CaF2 in Pnma, #62, Y substitutional on Ca / r2SCAN with HSE06 band edges / zero-phonon line for hole capture in charge state 0 9.17 eV / Franck–Condon relaxation energy on hole trapping by the 0 charge state 2.14 eV / average phonon energy ⟨ħω⟩ for hole trapping at a defect of charge 0 41 meV / lower-bound Huang-Rhys factor for capture of a hole by the defect with charge 0 51.9 / classical activation barrier to radiationless hole capture at a centre of charge 0 5.77 eV / luminescence band maximum for radiative capture of a hole by the defect with charge 0 7.03 eV
CaNb2O4 in Pbcm, #57, S substitutional on O, crystallographic site 4d, (x, y, z) = (0.49, 0.64, 0.25) / DFT-HSE06 / zero-phonon line for hole capture in charge state -1 1.88 eV / Franck–Condon relaxation energy on hole trapping by the -1 charge state 0.23 eV / average phonon energy ⟨ħω⟩ for hole trapping at a defect of charge -1 57 meV / lower-bound Huang-Rhys factor for capture of a hole by the defect with charge -1 4.1 / classical activation barrier to radiationless hole capture at a centre of charge -1 2.94 eV / luminescence band maximum for radiative capture of a hole by the defect with charge -1 1.65 eV
Al2Te5 in C2/m, #12, Te-site vacancy, 4i site at (0.41, 0, 0.12) / r2SCAN+rVV10 with HSE06 band edges (remark: further charges may be stable) / zero-phonon line for hole capture in charge state -1 0.88 eV / Franck–Condon relaxation energy on hole trapping by the -1 charge state 0.38 eV / average phonon energy ⟨ħω⟩ for hole trapping at a defect of charge -1 11 meV / lower-bound Huang-Rhys factor for capture of a hole by the defect with charge -1 36.0 / classical activation barrier to radiationless hole capture at a centre of charge -1 0.16 eV / luminescence band maximum for radiative capture of a hole by the defect with charge -1 0.50 eV
rutile O2Ti, As substitutional on O / r2SCAN with HSE06 band edges (remark: further charges may be stable) / zero-phonon line for hole capture in charge state -1 2.47 eV / Franck–Condon relaxation energy on hole trapping by the -1 charge state 0.90 eV / average phonon energy ⟨ħω⟩ for hole trapping at a defect of charge -1 42 meV / lower-bound Huang-Rhys factor for capture of a hole by the defect with charge -1 21.5 / classical activation barrier to radiationless hole capture at a centre of charge -1 0.69 eV / luminescence band maximum for radiative capture of a hole by the defect with charge -1 1.58 eV
ordered Cd0.5Zn0.5S in Pmc2_1, #26, interstitial S / r2SCAN with HSE06 band edges / ZPL of the conduction-band-to-defect transition (initial charge state +1) 2.08 eV / relaxation energy for electron capture in charge state +1 0.38 eV / ⟨ħω⟩ (e⁻ capture, initial q = +1) 37 meV / lower-bound estimate of the Huang–Rhys parameter S for electron trapping in charge state +1 10.3 / configuration-coordinate crossing-point barrier for electron capture by the +1 charge state 1.91 eV / emission peak energy for radiative electron capture in charge state +1 1.70 eV
N2OSi2 in Cmc2_1, #36, antisite N on the Si sublattice / DFT-HSE06 / zero-phonon line for hole capture in charge state -1 3.30 eV / Franck–Condon relaxation energy on hole trapping by the -1 charge state 2.03 eV / average phonon energy ⟨ħω⟩ for hole trapping at a defect of charge -1 57 meV / classical activation barrier to radiationless hole capture at a centre of charge -1 0.20 eV / luminescence band maximum for radiative capture of a hole by the defect with charge -1 1.27 eV / emission linewidth at 300 K for hole capture by the -1 charge state 0.90 eV
baddeleyite-type HfO2, interstitial Ti atom / DD-RSH-CAM / zero-phonon line for hole capture in charge state +2 3.96 eV / Franck–Condon relaxation energy on hole trapping by the +2 charge state 1.02 eV / average phonon energy ⟨ħω⟩ for hole trapping at a defect of charge +2 63 meV / lower-bound Huang-Rhys factor for capture of a hole by the defect with charge +2 16.2 / classical activation barrier to radiationless hole capture at a centre of charge +2 2.13 eV / luminescence band maximum for radiative capture of a hole by the defect with charge +2 2.94 eV
InP, interstitial Pt atom / r2SCAN+rVV10 with HSE06 band edges (remark: further charges may be stable) / ZPL of the conduction-band-to-defect transition (initial charge state +1) 0.96 eV / relaxation energy for electron capture in charge state +1 0.17 eV / ⟨ħω⟩ (e⁻ capture, initial q = +1) 26 meV / lower-bound estimate of the Huang–Rhys parameter S for electron trapping in charge state +1 6.6 / configuration-coordinate crossing-point barrier for electron capture by the +1 charge state 0.88 eV / emission peak energy for radiative electron capture in charge state +1 0.78 eV
AsGePZn in Cc, #9, Eu substitutional on Zn / r2SCAN with HSE06 band edges (remark: further charges may be stable) / ZPL of the conduction-band-to-defect transition (initial charge state +1) 1.26 eV / relaxation energy for electron capture in charge state +1 0.12 eV / ⟨ħω⟩ (e⁻ capture, initial q = +1) 18 meV / lower-bound estimate of the Huang–Rhys parameter S for electron trapping in charge state +1 6.5 / configuration-coordinate crossing-point barrier for electron capture by the +1 charge state 2.77 eV / emission peak energy for radiative electron capture in charge state +1 1.14 eV
Ca2O7Ta2 in C2/m, #12, Ca-site vacancy / r2SCAN with HSE06 band edges / ZPL of the conduction-band-to-defect transition (initial charge state -1) 4.28 eV / relaxation energy for electron capture in charge state -1 1.51 eV / ⟨ħω⟩ (e⁻ capture, initial q = -1) 60 meV / lower-bound estimate of the Huang–Rhys parameter S for electron trapping in charge state -1 25.1 / configuration-coordinate crossing-point barrier for electron capture by the -1 charge state 1.27 eV / emission peak energy for radiative electron capture in charge state -1 2.77 eV
hexagonal Ga2S3, Sn substitutional on Ga, Wyck. 6a, frac. coords. 0.01 0.33 0 / r2SCAN with HSE06 band edges (remark: further charges may be stable) / zero-phonon line for hole capture in charge state -1 1.76 eV / Franck–Condon relaxation energy on hole trapping by the -1 charge state 0.74 eV / luminescence band maximum for radiative capture of a hole by the defect with charge -1 1.01 eV / emission linewidth at 300 K for hole capture by the -1 charge state 0.47 eV
Sm(SeO3)Cl in Pnma, Zr on Sm's site / r2SCAN with HSE06 band edges (remark: further charges may be stable) / zero-phonon line for hole capture in charge state -1 3.83 eV / Franck–Condon relaxation energy on hole trapping by the -1 charge state 1.21 eV / average phonon energy ⟨ħω⟩ for hole trapping at a defect of charge -1 60 meV / classical activation barrier to radiationless hole capture at a centre of charge -1 1.41 eV / luminescence band maximum for radiative capture of a hole by the defect with charge -1 2.62 eV / emission linewidth at 300 K for hole capture by the -1 charge state 0.70 eV
Al6F21NaRb2 in C2, #5, O substitutional on F, direct coordinates 0.03 0.65 0.29, Wyckoff symbol 4c / r2SCAN with HSE06 band edges (remark: By its imaginary polar vibration the perfect crystal would distort at 0 K, and these numbers are for the undistorted form) / ZPL of the conduction-band-to-defect transition (initial charge state 0) 5.23 eV / relaxation energy for electron capture in charge state 0 2.35 eV / ⟨ħω⟩ (e⁻ capture, initial q = 0) 64 meV / lower-bound estimate of the Huang–Rhys parameter S for electron trapping in charge state 0 36.9 / emission peak energy for radiative electron capture in charge state 0 2.89 eV
O12Sc2Se4Sr in P-1, #2, interstitial H atom / r2SCAN with HSE06 band edges / zero-phonon line for hole capture in charge state -1 3.05 eV / Franck–Condon relaxation energy on hole trapping by the -1 charge state 1.47 eV / average phonon energy ⟨ħω⟩ for hole trapping at a defect of charge -1 47 meV / lower-bound Huang-Rhys factor for capture of a hole by the defect with charge -1 31.3 / classical activation barrier to radiationless hole capture at a centre of charge -1 0.42 eV / luminescence band maximum for radiative capture of a hole by the defect with charge -1 1.58 eV
β-BiNbO4, F substitutional on O, 2i site at (0.46, 0.17, 0.86) / r2SCAN with HSE06 band edges (remark: further charges may be stable) / zero-phonon line for hole capture in charge state 0 3.31 eV / Franck–Condon relaxation energy on hole trapping by the 0 charge state 0.65 eV / average phonon energy ⟨ħω⟩ for hole trapping at a defect of charge 0 82 meV / lower-bound Huang-Rhys factor for capture of a hole by the defect with charge 0 7.9 / classical activation barrier to radiationless hole capture at a centre of charge 0 2.74 eV / luminescence band maximum for radiative capture of a hole by the defect with charge 0 2.67 eV
Ca2Li4MgN6Si2 in C2/m, #12, Na substitutional on Ca / r2SCAN with HSE06 band edges (remark: further charges may be stable) / ZPL of the conduction-band-to-defect transition (initial charge state 0) 3.73 eV / relaxation energy for electron capture in charge state 0 0.84 eV / ⟨ħω⟩ (e⁻ capture, initial q = 0) 70 meV / lower-bound estimate of the Huang–Rhys parameter S for electron trapping in charge state 0 12.0 / configuration-coordinate crossing-point barrier for electron capture by the 0 charge state 2.47 eV / emission peak energy for radiative electron capture in charge state 0 2.89 eV
Al2P4Sr3 in C2/c, #15, Co substitutional on Al / r2SCAN with HSE06 band edges / ZPL of the conduction-band-to-defect transition (initial charge state 0) 1.42 eV / relaxation energy for electron capture in charge state 0 0.35 eV / ⟨ħω⟩ (e⁻ capture, initial q = 0) 29 meV / lower-bound estimate of the Huang–Rhys parameter S for electron trapping in charge state 0 12.0 / configuration-coordinate crossing-point barrier for electron capture by the 0 charge state 0.83 eV / emission peak energy for radiative electron capture in charge state 0 1.07 eV
ordered Hf0.25Zr0.75O2 in I-42m, #121, interstitial Zr / r2SCAN with HSE06 band edges (remark: further charges may be stable) / zero-phonon line for hole capture in charge state +2 3.59 eV / Franck–Condon relaxation energy on hole trapping by the +2 charge state 0.62 eV / average phonon energy ⟨ħω⟩ for hole trapping at a defect of charge +2 65 meV / lower-bound Huang-Rhys factor for capture of a hole by the defect with charge +2 9.6 / classical activation barrier to radiationless hole capture at a centre of charge +2 3.56 eV / luminescence band maximum for radiative capture of a hole by the defect with charge +2 2.97 eV
Ba3O9Sc4 in R-3m, #166, N substitutional on O, Wyckoff site 18h, x = 0.16, y = 0.84, z = 0.78 / r2SCAN with HSE06 band edges / ZPL of the conduction-band-to-defect transition (initial charge state 0) 3.03 eV
As2Ba3O8 in R-3m, #166, O-site vacancy, Wyckoff site 18h, x = 0.16, y = 0.84, z = 0.57 / r2SCAN with HSE06 band edges (remark: further charges may be stable) / ZPL of the conduction-band-to-defect transition (initial charge state +2) 3.47 eV / relaxation energy for electron capture in charge state +2 2.82 eV / ⟨ħω⟩ (e⁻ capture, initial q = +2) 27 meV / lower-bound estimate of the Huang–Rhys parameter S for electron trapping in charge state +2 103.6 / configuration-coordinate crossing-point barrier for electron capture by the +2 charge state 0.04 eV
S2Sr in I4/mcm, #140, Se substitutional on S / r2SCAN with HSE06 band edges / zero-phonon line for hole capture in charge state -1 1.96 eV / Franck–Condon relaxation energy on hole trapping by the -1 charge state 1.09 eV / average phonon energy ⟨ħω⟩ for hole trapping at a defect of charge -1 25 meV / lower-bound Huang-Rhys factor for capture of a hole by the defect with charge -1 43.9 / classical activation barrier to radiationless hole capture at a centre of charge -1 0.17 eV / luminescence band maximum for radiative capture of a hole by the defect with charge -1 0.87 eV
orthorhombic HfO3Sr in Pnma, #62, Al substitutional on Hf / r2SCAN with HSE06 band edges / ZPL of the conduction-band-to-defect transition (initial charge state 0) 4.76 eV / relaxation energy for electron capture in charge state 0 1.20 eV / ⟨ħω⟩ (e⁻ capture, initial q = 0) 54 meV / lower-bound estimate of the Huang–Rhys parameter S for electron trapping in charge state 0 22.2 / configuration-coordinate crossing-point barrier for electron capture by the 0 charge state 2.66 eV / emission peak energy for radiative electron capture in charge state 0 3.57 eV
AlN in P4_2/mnm, #136, Be substitutional on Al / r2SCAN with HSE06 band edges (remark: further charges may be stable) / ZPL of the conduction-band-to-defect transition (initial charge state 0) 3.66 eV / relaxation energy for electron capture in charge state 0 1.03 eV / ⟨ħω⟩ (e⁻ capture, initial q = 0) 67 meV / lower-bound estimate of the Huang–Rhys parameter S for electron trapping in charge state 0 15.4 / configuration-coordinate crossing-point barrier for electron capture by the 0 charge state 1.67 eV / emission peak energy for radiative electron capture in charge state 0 2.63 eV
SrTeO4 in Pbcn, N on O's site, site 8d at 0.19 0.46 0.57 / r2SCAN with HSE06 band edges / zero-phonon line for hole capture in charge state -1 2.29 eV / Franck–Condon relaxation energy on hole trapping by the -1 charge state 1.12 eV / average phonon energy ⟨ħω⟩ for hole trapping at a defect of charge -1 49 meV / lower-bound Huang-Rhys factor for capture of a hole by the defect with charge -1 22.9 / classical activation barrier to radiationless hole capture at a centre of charge -1 0.30 eV / luminescence band maximum for radiative capture of a hole by the defect with charge -1 1.17 eV